Calculations on orthorhombic B3NO10Pb3 in #62 with r2SCAN0 yield a unit cell volume (Z = 4) of 912.6 Å³.
With DFT (PBE), we obtain for ScGa2AlO6 in Cm a cell volume (Z = 2) of 213.9 Å³.